With r2SCAN meta-GGA, we obtain for ordered BaMg0.5Zn2.5 (#1) a rigidity modulus of 13.2 GPa, a Young's modulus of 35.0 GPa, a ν of 0.32, a volumetric mass density of 5.18 g/cc, an inverse volume compressibility of 31.7 GPa and a universal anisotropy index A^U of 2.0. Calculations on orthorhombic CrVO4 (Cmcm) (at 600 K) with r2SCAN+U yield a lattice thermal conductivity κL in the a direction of 13 W/mK, a lattice thermal conductivity κl in the b direction of 12 W/mK and a c-axis lattice thermal conductivity of 13 W/mK.